Computed values

formula; space group; functional; conventional cell volume (Z = 4) [Å³]; volume per atom [Å³]
Na2MnGe2Se6; I4/mcm; r2SCAN; 1184; 26.91